DFT results

| Crystal | Symmetry | Theory | Remark | Result |
|---|---|---|---|---|
| sodium lithium cobalt nitride Na3Li2Co3N3 | P-62m, no. 189 | DFT (r2SCAN) | - | computed least direct gap 0.12 eV |
| lithium tantalum niobium selenide Li2TaNbSe4 | P-6m2, no. 187 | hybrid DFT (HSE06) | - | computed least direct gap 1.47 eV; computed band gap with spin-orbit coupling 0.94 eV; computed least direct gap with spin-orbit coupling 1.25 eV |
| NaICl2 | R-3m, no. 166 | hybrid DFT (HSE06) | - | computed least direct gap 2.34 eV; computed band gap with spin-orbit coupling 2.01 eV; computed least direct gap with spin-orbit coupling 2.08 eV |
| RbBaI3 | R-3 | hybrid DFT (HSE06) | - | computed least direct gap 5.09 eV |
| Li3BO3 | P21/c, no. 14 | hybrid DFT (HSE06) | - | computed least direct gap 7.27 eV; computed band gap with spin-orbit coupling 7.27 eV |
| MgTi4(PO4)6 | R-3, no. 148 | hybrid DFT (HSE06) | - | computed least direct gap 4.40 eV; density 2.99 g/cm³; energy above competing phases -4 meV/atom |
| C18H14N4O2S | P-1, no. 2 | r2SCAN+rVV10 | - | computed least direct gap 1.59 eV |
| aluminum molybdenum oxide Al2MoO6 | P42/mcm, no. 132 | DFT (r2SCAN) | - | computed least direct gap 3.86 eV |
| C12H20Cl2ORuS | P-1, no. 2 | r2SCAN+rVV10 | - | computed least direct gap 2.54 eV |
| K3NpO4(OH)2 | Pccn | hybrid DFT (HSE06) | - | computed least direct gap 3.52 eV; computed band gap with spin-orbit coupling 3.17 eV; computed least direct gap with spin-orbit coupling 3.17 eV |
| Ba2PtF6 | Cmce | hybrid DFT (HSE06) | - | computed least direct gap 4.66 eV; computed band gap with spin-orbit coupling 4.44 eV; computed least direct gap with spin-orbit coupling 4.44 eV |
| AgZnBeAlTe4 | Pc | hybrid DFT (HSE06) | - | computed least direct gap 2.60 eV |
| cerium americium oxide CeAm2O4 | Pbam, no. 55 | hybrid DFT (HSE06) | - | computed least direct gap 0.59 eV |
| C12H10Na2O6P2 | C2/c, no. 15 | hybrid DFT (HSE06) | - | computed least direct gap 4.03 eV; computed band gap with spin-orbit coupling 4.01 eV |
| Li2PdI6 | P-31m | hybrid DFT (HSE06) | - | computed least direct gap 1.34 eV; computed band gap with spin-orbit coupling 0.80 eV; computed least direct gap with spin-orbit coupling 0.80 eV |
| erbium scandium sulfide Er3ScS6 | P21/m, no. 11 | hybrid DFT (HSE06) | 4f levels left out | computed least direct gap 1.82 eV |